{"compound": "orthorhombic NO2IrF6", "space_group": "Cmmm", "method": "r2SCAN+rVV10", "total magnetic moment per atom [Bohr magnetons per atom]": 0.0}
{"compound": "orthorhombic RhMn2Sc3Si3", "space_group": "Amm2", "method": "r2SCAN meta-GGA", "total magnetic moment per atom [Bohr magnetons per atom]": 0.0}
{"compound": "TmPt3", "space_group": "Pm-3m", "method": "revPBE+D3", "remark": "4f moments left out", "total magnetic moment per atom [Bohr magnetons per atom]": 0.0}
{"compound": "HgP", "space_group": "C2/m", "method": "r2SCAN meta-GGA", "total magnetic moment per atom [Bohr magnetons per atom]": 0.0}
{"compound": "Ir7Ni3", "space_group": "C2/m", "method": "BEEF-vdW", "remark": "doubtful", "total magnetic moment per atom [Bohr magnetons per atom]": 0.2}
{"compound": "cubic NiCdRbCsF6", "space_group": "F-43m", "system": "spins antiparallel between neighbouring (001) planes", "method": "HISS", "total magnetic moment per atom [Bohr magnetons per atom]": 0.0}
{"compound": "SbTe2", "space_group": "P-3m1", "method": "vdW-DF3-opt2", "total magnetic moment per atom [Bohr magnetons per atom]": 0.0}
{"compound": "orthorhombic Fe10W2Y", "space_group": "Immm", "method": "r2SCAN meta-GGA", "total magnetic moment per atom [Bohr magnetons per atom]": 1.8}
{"compound": "cubic Pd4Hf3Ge", "space_group": "Im-3m", "method": "r2SCAN meta-GGA", "total magnetic moment per atom [Bohr magnetons per atom]": 0.0}
{"compound": "orthorhombic Al12Cd4BaSe9S12", "space_group": "Cmm2", "method": "r2SCAN+rVV10", "total magnetic moment per atom [Bohr magnetons per atom]": 0.0}
{"compound": "monoclinic BiCo2Sc8", "space_group": "C2/m", "method": "r2SCAN meta-GGA", "total magnetic moment per atom [Bohr magnetons per atom]": 0.0}
{"compound": "tetragonal Ga2Ag6La", "space_group": "P4/mmm", "method": "r2SCAN meta-GGA", "total magnetic moment per atom [Bohr magnetons per atom]": 0.0}